DFT results

Zr2TaSe5Te (space group Cm) | r²SCAN+D3(BJ) | bulk modulus B_0 34 GPa
Si (110) contacted by LaGa₂ | r²SCAN with HSE06 band edges (remark: this method failed its lab check) | Schottky barrier height for electrons 0.44 eV | Schottky barrier height for holes 0.68 eV
monoclinic AuO (space group #14) | r²SCAN | atomic volume 14.8 Å³/atom
monoclinic AgBi₂S₃F (space group #11), (010) facet, thickness t = 5.9 Å | HSEsol+SOC | calculated smallest valence-to-conduction band gap at the same k-point 1.435 eV